r2SCAN, against HSE06's band edges run on InAsS4 [I-4], H at an interstitial site (remark: relaxed again to a volume 9% larger than its try's) finished: defect's donor level, below the conduction-band bottom = 1.32 eV, defect's deepest level, from the nearer band edge = 1.32 eV, defect's acceptor level, above the valence-band top = 1.72 eV, formation energy of interstitial H⁺ at the valence-band top = -0.54 eV
a hydrogen-like model (on r2SCAN's band mass) run on Ag3SbS4 [Pmn21], W-on-Sb substitution (remark: a hydrogen-like estimate) finished: defect's donor level, below the conduction-band bottom = 0.02 eV, defect's deepest level, from the nearer band edge = 0.02 eV
a hydrogen-like model (on r2SCAN+rVV10's band mass) run on HgCd2Te3 [Cc], interstitial Li (remark: a hydrogen-like estimate) finished: defect's donor level, below the conduction-band bottom = 0.01 eV, defect's deepest level, from the nearer band edge = 0.01 eV
r2SCAN+rVV10, against HSE06's band edges run on Ta2W2O11 [R-3m], Cl-on-O substitution finished: defect's donor level, below the conduction-band bottom = 0.72 eV, defect's deepest level, from the nearer band edge = 0.72 eV